Compound & Symmetry & Method & Result \\
\hline
ZnBiTe & Pmn2$_1$ & r²SCAN & volume of the unit cell (6 atoms) 167.8 Å³ \\
NaLi$_2$Ti$_4$Nb$_4$Ga$_9$ & P4/nmm & r²SCAN+rVV10 & volume of the conventional unit cell (40 atoms) 687.2 Å³ \\